Calculated properties

O1-nickel dioxide [P-3m1], +1.5% uniaxial strain along [0001] by PBEsol+DMFT => largest persistent d-electron local moment in the paramagnet 0.038 μB, maximum equal-time d-shell moment 1.191 μB
CuPtCo2 [P4mm], on the lattice of Co2NiCu by PBEsol+DMFT => largest persistent d-electron local moment in the paramagnet 0.700 μB, maximum equal-time d-shell moment 1.572 μB, quasiparticle mass enhancement 1/Z 1.862
half-Heusler BiCoHf by PBEsol+DMFT => largest persistent d-electron local moment in the paramagnet 0.000 μB, maximum equal-time d-shell moment 1.342 μB
ZnCo2Gd3 [P4/mmm], on the lattice of Lu3Co2Zn by PBEsol+DMFT => largest persistent d-electron local moment in the paramagnet 0.320 μB, maximum equal-time d-shell moment 1.455 μB, quasiparticle mass enhancement 1/Z 1.475
Ir3Fe [Pm-3m], -0.8% uniaxial strain along [001] by PBEsol+DMFT => largest persistent d-electron local moment in the paramagnet 0.804 μB, maximum equal-time d-shell moment 2.033 μB, quasiparticle mass enhancement 1/Z 1.404
VZrTiTe6 [Cm] by PBEsol+DMFT => largest persistent d-electron local moment in the paramagnet 1.813 μB, maximum equal-time d-shell moment 2.431 μB, quasiparticle mass enhancement 1/Z 2.534
FeAl (iron monoaluminide) [Pnma] by PBEsol+DMFT => largest persistent d-electron local moment in the paramagnet 1.154 μB, maximum equal-time d-shell moment 2.011 μB, quasiparticle mass enhancement 1/Z 2.586
Al4Pt2Co [R-3m] by PBEsol+DMFT => largest persistent d-electron local moment in the paramagnet 0.090 μB, maximum equal-time d-shell moment 1.356 μB, quasiparticle mass enhancement 1/Z 1.133
CrNaRb2I6 [P-3m1] by PBEsol+DMFT => largest persistent d-electron local moment in the paramagnet 3.391 μB, maximum equal-time d-shell moment 3.570 μB
Sr2PtCoSi2 [P-4m2] by PBEsol+DMFT => largest persistent d-electron local moment in the paramagnet 0.266 μB, maximum equal-time d-shell moment 1.393 μB, quasiparticle mass enhancement 1/Z 1.227
NaCl-type tin selenide, Nb_Sn, 12.5% Nb by PBEsol+DMFT => largest persistent d-electron local moment in the paramagnet 2.764 μB, maximum equal-time d-shell moment 2.969 μB
Ga3CrMn2 [P4/mmm] by PBEsol+DMFT (remark: not the ground state) => largest persistent d-electron local moment in the paramagnet 3.349 μB, maximum equal-time d-shell moment 3.636 μB
Ti2HfSiC4 [P3m1], +0.8% biaxial strain in the (0001) plane by PBEsol+DMFT => largest persistent d-electron local moment in the paramagnet 0.076 μB, maximum equal-time d-shell moment 1.477 μB
L10 PtCo [P4/mmm], Be_Co, 1 in 16 by PBEsol+DMFT => largest persistent d-electron local moment in the paramagnet 1.399 μB, maximum equal-time d-shell moment 1.826 μB
Mo2SSe3 [Pmn21] by PBEsol+DMFT => largest persistent d-electron local moment in the paramagnet 0.000 μB, maximum equal-time d-shell moment 1.732 μB, quasiparticle mass enhancement 1/Z 1.060
SnAgNi2 [Ama2], at 4 GPa by PBEsol+DMFT => largest persistent d-electron local moment in the paramagnet 0.109 μB, maximum equal-time d-shell moment 0.979 μB, quasiparticle mass enhancement 1/Z 1.480